Simulation summary

1. Cs3NdPm2Te6 in C2/m, No. 12: r2SCAN+rVV10 volume 40.8 A^3/atom